Within PET-MAD-S 1.6 (machine-learned potential), trigonal Ba$_{2}$SrSb$_{2}$ (barium strontium antimonide) (P-3m1, no. 164) is found to have a conventional cell volume of 214.3 Å³, a number of formula units Z of 1 and a volume per atom of 42.85 Å³.

orthorhombic BiOF (bismuthyl fluoride) (Pnma, no. 62) was studied in r2SCAN, where its unit cell volume equals 179.4 Å³ and its number of atoms in the cell equals 12.

Cu2HgIn2S5 (Cm) was studied in r2SCAN, where its unit cell volume equals 442.6 Å³ and its number of formula units Z equals 2.

triclinic TlBiMn$_{2}$Cl$_{8}$ (thallium bismuth manganese chloride) (P-1, no. 2) was studied in r²SCAN+U+rVV10, where its unit-cell volume equals 331.8 Å³, its number of formula units Z equals 1 and its volume per atom equals 27.65 Å³.

Within r²SCAN+rVV10, orthorhombic W$_{6}$S$_{3}$O (Amm2, no. 38) is found to have a unit-cell volume of 322.8 Å³ and a number of atoms in the cell of 20.

Within PBEsol, In2GaP3 (I-4m2) is found to have a volume of the unit cell (12 atoms) of 282.5 Å³.

SnC (R3m) was studied in GAM, where its conventional cell volume (hexagonal axes) equals 2782 Å³ and its number of formula units Z equals 84.

ZrF (R-3m) was studied in optB88-vdW, where its conventional cell volume (hexagonal axes) equals 198.8 Å³, its number of formula units Z equals 6 and its volume per atom equals 16.57 Å³.

Pd3Ga2O9 (C2/m) was studied in r2SCAN, where its conventional cell volume (Z = 4) equals 761.6 Å³.

Within PBE+U, h-lutetium manganite (P6$_{3}$cm, no. 185) is found to have a conventional cell volume (30 atoms) of 366.0 Å³ and a volume per atom of 12.20 Å³.

Within PBEsol, trigonal Ta$_{2}$W$_{2}$MoN$_{5}$ (tantalum tungsten molybdenum nitride) (P3m1, no. 156) is found to have a unit cell volume (10 atoms) of 102.9 Å³.

Within r2SCAN, TiSn4O10 (P-1) is found to have a conventional cell volume (30 atoms) of 352.5 Å³ and a volume per atom of 11.75 Å³.